DFT results

Crystal & Symmetry & Method & Result \\
\hline
AlF₆Fe & P3̄1c & r²SCAN+U & mean net atomic charge of Fe from Bader analysis 2.20 e; mean net atomic charge of Al from Bader analysis 2.65 e; mean net atomic charge of F from Bader analysis -0.81 e \\
Br₅Cs₂CuHg & Cmc2₁ & r²SCAN+rVV10 & closest Cu–Br contact distance 2.36 Å; closest Hg–Br contact distance 2.64 Å; closest Cs–Br contact distance 3.51 Å \\
Na₂Se₃ & Pnma & r2SCAN & electron DOS mass m_de 2.2 m0; 300 K effective density of conduction-band states N_C 8.1e+19 per cm³; energy of the next conduction band above the lowest one 0.00 eV; hole effective mass 1.8 m0; hole DOS effective mass 2.6 m0; valence band effective density of states N_v at room temperature 1e+20 per cm³ \\
Ba4Hf3O10 & I4/mmm & r2SCAN & electron effective mass in the ab plane 0.54 m0; electron effective mass along [001] 2.6 m0 \\